DFT results

Crystal; Symmetry; System; Method; Remark; Result
wurtzite beryllium monoxide; P63mc; Vac(O); r2SCAN with HSE06 band edges; further charges may be stable; "zero-phonon energy for electron capture at a centre of charge +1 5.34 eV; structural relaxation energy after a defect of charge +1 captures an electron 1.72 eV; mean phonon energy of the q → q − 1 electron-capture transition with q = +1 91 meV; lower bound on the Huang–Rhys factor S for electron capture in charge state +1 18.9; classical ΔEb for nonradiative electron capture at charge +1 1.90 eV; PL peak position for radiative electron capture by the +1 charge state 3.62 eV"
BaSr2AlO4F; I4/mcm; Vac(O); r2SCAN with HSE06 band edges; -; "ZPL energy for hole capture by the 0 charge state 3.35 eV; structural relaxation energy after a defect of charge 0 captures a hole 1.01 eV; mean phonon energy ħω for hole capture at q = 0 57 meV; lower bound to the Huang-Rhys S factor for hole capture at a centre in charge state 0 17.7; classical barrier ΔEb for non-radiative hole capture in the 0 charge state 1.35 eV; free-to-bound emission peak (radiative hole capture, initial q = 0) 2.34 eV"
LaOS; Cmce; S vacancy; r2SCAN with HSE06 band edges; -; "ZPL energy for hole capture by the -1 charge state 1.65 eV; classical barrier ΔEb for non-radiative hole capture in the -1 charge state 0.01 eV"
SrBi2Ta2O9; Aea2; Bi vacancy; r2SCAN with HSE06 band edges; By its imaginary polar vibration the perfect crystal would distort at 0 K, and these numbers are for the undistorted form; "ZPL energy for hole capture by the 0 charge state 1.93 eV; classical barrier ΔEb for non-radiative hole capture in the 0 charge state 0.11 eV"
ordered In0.75Ga0.25N; Cm; Vac(In), 2a site at (0, 0, 0); r2SCAN with HSE06 band edges; further charges may be stable; ZPL energy for hole capture by the +2 charge state 0.70 eV
ferroelectric LiNbO3; R3c; O vacancy; HSE06 hybrid DFT; further charges may be stable; "ZPL energy for hole capture by the +1 charge state 4.13 eV; structural relaxation energy after a defect of charge +1 captures a hole 1.08 eV; mean phonon energy ħω for hole capture at q = +1 74 meV; lower bound to the Huang-Rhys S factor for hole capture at a centre in charge state +1 14.6; classical barrier ΔEb for non-radiative hole capture in the +1 charge state 2.14 eV; free-to-bound emission peak (radiative hole capture, initial q = +1) 3.04 eV"
C19H20O; Cmc21; Cl on O's site; r2SCAN+rVV10 with HSE06 band edges; -; "zero-phonon energy for electron capture at a centre of charge +1 3.69 eV; structural relaxation energy after a defect of charge +1 captures an electron 0.42 eV; mean phonon energy of the q → q − 1 electron-capture transition with q = +1 69 meV; PL peak position for radiative electron capture by the +1 charge state 3.27 eV; emission linewidth at 300 K for electron capture by the +1 charge state 0.43 eV"
CuNb13O33; C2/m; interstitial O; r2SCAN with HSE06 band edges; "further charges may be stable; By its imaginary polar vibration the perfect crystal would distort at 0 K, and these numbers are for the undistorted form"; "ZPL energy for hole capture by the -2 charge state 1.51 eV; structural relaxation energy after a defect of charge -2 captures a hole 0.78 eV; free-to-bound emission peak (radiative hole capture, initial q = -2) 0.72 eV; full width at half maximum of the emission band at 300 K for hole capture at charge -2 0.56 eV"